First-principles data

| Crystal | Space group | Case | Theory | Remark | Result |
|---|---|---|---|---|---|
| Cmcm TiSi2(010) on P42/mnm IrO2(110), fit 2 | - | - | r2SCAN+rVV10 | - | work of separation 3.62 J/m²; shortest film–substrate distance 1.79 Å; ΔΦ (film relative to the substrate) -2.01 eV |
| amorphous Se-Sb-Ge-Te (25 at.% Sb, 10 at.% Ge and 10 at.% Te, balance Se) | - | - | r2SCAN+rVV10 | a learned potential made the glass; this method failed its lab check; its conductivities tend to be low | diffuson thermal conductivity (Allen-Feldman) at 300 K 0.147 W m⁻¹ K⁻¹; thermal diffusivity κ/(ρc) at 300 K 0.116 mm²/s |
| triclinic LaMgBePN4 | P1 | - | an estimate of Ce³⁺'s light (r2SCAN+U ΔSCF and a learned potential's force constants) | - | estimated Stokes shift for trivalent cerium 0.33 eV; estimated bandwidth of each component of the Ce³⁺ emission doublet at 300 K 246 meV |
| triclinic Ni8ZnP2 | P-1 | - | r²SCAN | - | DOS at EF 0.63 per eV per atom |
| tetragonal La2Zn | P4/mmm | - | r²SCAN | - | mean atomic volume 30 Å³ per atom |
| tetragonal BaNb4O6(001) grown on rhombohedral Bi(01-12) | - | - | r2SCAN+rVV10 | - | work of separation 0.74 J/m²; shortest film–substrate distance 3.11 Å; ΔΦ (film relative to the substrate) -0.91 eV |
| V3GeC2 | P63/mmc | - | r²SCAN | - | closest V–C contact distance 2.00 Å; closest V–Ge contact distance 2.64 Å |
| rhombohedral Sr7Zr(BO3)6 | R-3 | vacant zirconium site, growth conditions most conducive to defect formation | r2SCAN with HSE06 band edges | - | energy of defect formation with the Fermi level at the gap centre 1.19 eV |
| tetragonal CuGaTe2(110) grown on chalcopyrite CuAlTe2(110), fit 3 | - | - | r2SCAN+rVV10 | - | work of separation 0.37 J/m²; shortest cross-interface distance d_min 2.32 Å; interfacial dipole step Δ_dip -0.03 eV |
| monoclinic CaAg2PuCl8 | P2/m | - | r2SCAN+rVV10 | - | E above hull 32 meV atom⁻¹; cohesive energy 3.69 eV/atom; volumetric mass density 4.13 g/cm³; E_form (SOC) -1.789 eV/atom |
| normal spinel magnesium orthotitanate | - | nitrogen replacing oxygen | r2SCAN with HSE06 band edges | - | 300 K emission peak width (FWHM) for capture of a CBM electron by the 0 charge state 0.67 eV |
| tetragonal LaCu2As2 | P4/nmm | - | r²SCAN | - | imaginary part of the dielectric constant due to interband transitions at 0.5 eV 22; imaginary part of the dielectric constant due to interband transitions at 0.75 eV 14; imaginary part of the dielectric constant due to interband transitions at 1 eV 13; imaginary part of the dielectric constant due to interband transitions at 1.25 eV 14; imaginary part of the dielectric constant due to interband transitions at 1.5 eV 14; imaginary part of the dielectric constant due to interband transitions at 2 eV 22 |
| trigonal ZrSnS2Te2 | P3m1 | - | LDA | - | lowest Γ-point phonon frequency excluding acoustic modes (imaginary reported as negative) 23.63 cm⁻¹ |
| tetragonal CsBaNp2O7 | P4/mmm | - | r²SCAN | - | Nv at 300 K 1.5e+20 per cm³; VB1–VB2 splitting in the spin channel of the VBM 0.00 eV; energy separation between the spin-up and spin-down valence-band maxima 0.60 eV |
| trigonal Nb3Fe8Pt | P3m1 | - | r²SCAN | - | magnetization 1.27 T; Fermi-level spin polarization 8 % |
| orthorhombic NbZr2Ru4Ge2Si2 | Immm | - | PBEsol | - | bulk elastic modulus 205 GPa |
| trigonal PtSe2O6F2 | P-3 | - | LDA | doubtful: it relaxed to a cell whose proportions differ from the given one's by over 8% | E_f -0.7 eV/atom |
| orthorhombic CuSbOS | Pbcm | - | r²SCAN | - | conduction-band effective mass 0.65 m0 |
| SrAg2GeSe2S2 | C2 | holes | HSE06 + SOC | - | maximum PF/τ at 300 K 2.9 ×10¹⁰ W/(m K² s); maximum PF/τ at 600 K 7.9 ×10¹⁰ W/(m K² s); maximum PF/τ at 900 K 14 ×10¹⁰ W/(m K² s) |
| orthorhombic InBr(110) grown on tetragonal CuInSe2(110) | - | - | r2SCAN+rVV10 | - | work of separation 0.492 J/m²; shortest film–substrate distance 2.63 Å; interface dipole (ID) -0.701 eV |
| tetragonal Sc5Ag4Si | P4/mmm | - | OFR2 | doubtful: the average over energy may be far from the value at the Fermi level itself, and can even change the other way | density of electronic states g(E) within roughly 0.2 eV on either side of the Fermi level 0.799 states/eV per atom |
| tetragonal GeO2(101)/antifluorite Be2C(111) interface | - | - | r2SCAN+rVV10 with HSE06 band edges | - | ΔEv (film relative to the substrate) -2.89 eV; ΔEc (film relative to the substrate) -1.05 eV |
| SrZnMnF6 | P312 | - | r2SCAN+U | - | average atomic basin volume of strontium from Bader analysis 17.8 Å^3; average atomic basin volume of zinc from Bader analysis 8.5 Å^3; average atomic basin volume of manganese from Bader analysis 10.0 Å^3; average atomic basin volume of fluorine from Bader analysis 16.0 Å^3 |
| orthorhombic LaTaN2 | Pnma | - | r²SCAN | - | small-sphere absorption in water over the 400–700 nm range 21 μm²/μm³; small-sphere absorption in water over the 700–1350 nm range 7.2 μm²/μm³ |